Calculated properties

half-Heusler ZnNiSb by r²SCAN → density 8.03 g/cm^3, energy above the convex hull of competing phases -31 meV per atom, cohesive energy per atom 3.13 eV per atom, D(E_F) 0.36 per eV per atom
UV2O6 (P-31m) by r2SCAN+rVV10 → maximum magnetic moment on an individual atom 1.14 Bohr magnetons, saturation magnetisation μ_0M_s 0.46 T, magnitude of the spin polarization at the Fermi level 100 %